Task: estimate the GGA-PBEsol result for rock-salt TiN.
Answer: cell volume (8 atoms) 74.43 Å³

Q: What does HSE give for V5Pt (Cmmm)?
A: The cell volume (Z = 2) is 158.3 Å³ and the volume per atom is 13.19 Å³.

Task: estimate the MS2 result for FeAl (Pm-3m).
Answer: conventional cell volume 23.48 Å³, number of formula units Z 1 and volume per atom 11.74 Å³

Task: estimate the PET-OMat-S (machine-learned potential) result for Sr2HfZrO6 (Pmm2).
Answer: unit-cell volume 144.0 Å³ and number of formula units Z 1

Task: estimate the r2SCAN+rVV10 result for WAl2As4 (Pmn21).
Answer: cell volume (Z = 10) 1482 Å³ and volume per atom 21.17 Å³

Task: estimate the optB88-vdW result for CaCd4Se4Te (Cm).
Answer: conventional cell volume 513.9 Å³ and number of atoms in the cell 20

Task: estimate the PET-OMAD-S (machine-learned potential) result for Mg3Ga (Pm-3m).
Answer: volume of the conventional unit cell 80.16 Å³, number of formula units Z 1 and volume per atom 20.04 Å³

Q: What does r²SCAN give for Fe6Rh7Ga (R-3)?
A: The cell volume (hexagonal axes, Z = 3) is 563.2 Å³ and the volume per atom is 13.41 Å³.